Simulation summary

cubic Zn3Ni2Ge in Fd-3m by r2SCAN => interband ε2 (0.5 eV) 38, interband ε2 (0.75 eV) 11, interband ε2 (1 eV) 19, interband ε2 (1.25 eV) 31, interband ε2 (1.5 eV) 32, interband ε2 (2 eV) 29
monoclinic Y3LaO6 in C2, free holes by r2SCAN+SOC (remark: The holes are so heavy that they may hop rather than move in bands, which the calculation assumes) => Seebeck coefficient at 600 K (doping 1e+18 per cm³) 767 μV/K, Seebeck coefficient at 600 K (doping 1e+19 per cm³) 569 μV/K, Seebeck coefficient at 600 K (doping 1e+20 per cm³) 371 μV/K, Seebeck coefficient at 600 K (doping 1e+21 per cm³) 177 μV/K
film of tetragonal MgSiAs2(001) on tetragonal InGaP2(001) [zincblende (100)], coincidence cell 3 by r2SCAN+rVV10 => shortest distance across 2.26 Å
rhombohedral magnesium cyanamide in R-3m by derived from AMSET without the carriers' screening of phonons (r2SCAN's bands fitted to HSE06's, with spin-orbit coupling), and from the phonons' Boltzmann equation (r2SCAN) => peak figure of merit with holes at 600 K for the lattice scaled from 300 K 0.026
tetragonal Re2MoOsO12 in P4/mmm by r2SCAN => energy of formation -1.66 eV/atom
monoclinic AlCo4Y4 in C2/m by r2SCAN (remark: metallic, and in good metals electrons carry most of the heat) => bulk over shear modulus 2.91, longitudinal sound speed 4.39 km/s, transverse sound speed 2.13 km/s, mean sound speed 2.40 km/s, Debye temperature 264 K, minimum lattice thermal conductivity 0.66 W/(m K)
corundum-type Ta2Mg4O9 in P-3c1 by G0W0 with the Bethe-Salpeter equation (from r2SCAN) => theoretical optical gap by G0W0 and the Bethe-Salpeter equation 5.83 eV, energy of the lowest direct exciton by G0W0 and the Bethe-Salpeter equation 5.83 eV, theoretical binding energy of the exciton that the optical gap counts 1.11 eV
monoclinic Al19Co6Pr2 in C2/m by r2SCAN => mean Bader charge (Pr) 1.17 e, mean Bader charge (Co) -4.21 e, mean Bader charge (Al) 1.21 e
aluminum nitride, carbon–carbon complex (C_N–C_N) by HSE06 (remark: C_N–C_N(+4) may not be converged; shallow levels aren't counted) => highest stable charge 4 e
tetragonal GaAu2La2 in P4/mbm by r2SCAN => width of hyperbolic range 0.00 eV, mean interband ε2 from 800 to 2500 nm 39
Zn2CoMnO4 in Pc by r2SCAN+U => density 5.24 g/cm³, energy above competing phases 14 meV/atom
AlB2N2P in I-4m2, at 20 GPa by PBEsol (remark: without LO-TO splitting) => top optical phonon 1004 cm-1
Li3AlN2 in Ia-3, electrons by r2SCAN+SOC => Seebeck coefficient at 300 K (doping 1e+18 per cm³) -468 μV/K, Seebeck coefficient at 300 K (doping 1e+19 per cm³) -275 μV/K, Seebeck coefficient at 300 K (doping 1e+20 per cm³) -108 μV/K, Seebeck coefficient at 300 K (doping 1e+21 per cm³) -27 μV/K
Sr2AlNbO6 in Fm-3m by r2SCAN => bulk over shear modulus 1.58, longitudinal sound speed 7.87 km/s, transverse sound speed 4.61 km/s, mean sound speed 5.11 km/s, Debye temperature 668 K, minimum lattice thermal conductivity 1.8 W/(m K)
monoclinic AlPbCl5 in C2/c by r2SCAN+rVV10 shifted to the HSE06 gap => refractive index at 589 nm (nearly perpendicular to the bc plane) 1.78, refractive index at 589 nm (along b) 1.79, refractive index at 589 nm (at 5° from c) 1.92
rhombohedral RbAtF2 in R-3m by r2SCAN => energy above hull 64 meV/atom, density 4.65 g/cm³, formation energy with spin-orbit coupling -2.048 eV/atom
cubic Al7Sr8 in P213, neutral vacant aluminum site, site 12b at 0.0 0.33 0.06, Al-rich by r2SCAN => unrelaxed formation energy 1.23 eV, change of net moment -2.8 μB
β-PbF2(110)/tetragonal AlInAs2(100) [zincblende (110)] interface by r2SCAN+rVV10 with HSE06 band edges => valence offset (film less substrate) -3.21 eV
tetragonal Os4ThSrSi4 in P4/mmm by r2SCAN => energy of formation -0.68 eV/atom
α-PbF2 in Pnma by r2SCAN+SOC => valence spin splitting 0.00 meV, valence spin splitting coefficient α 0.00 eV Å, conduction spin splitting 0.00 meV, conduction spin splitting coefficient α 0.00 eV Å
Cu2CdSiSe2S2 in C2, Cu migration by the interstitial mechanism, charge: 1, path: the easiest by HSE06 on a learned potential's paths => migration barrier 0.35 eV
Ba3Pb2PaO9 in P-3m1 by r2SCAN => unscreened plasma energy of free electrons 1.75 eV, least unscreened plasma energy over polarisations 0.70 eV, lowest plasmon 0.88 eV, interband onset 1.28 eV, width of clear window above plasmon 0.40 eV, sunlight absorbed by an opaque piece 81 %
triclinic Cu3Ag3P2S8 in P1, electron carriers by r2SCAN+SOC => highest power factor over relaxation time (300 K) 5.1 ×10¹⁰ W/(m K² s), highest power factor over relaxation time (600 K) 13 ×10¹⁰ W/(m K² s), highest power factor over relaxation time (900 K) 19 ×10¹⁰ W/(m K² s)
In7NP6 in R3m by SevenNet-l3i5 (machine-learned potential) => volume 24.7 Å³/atom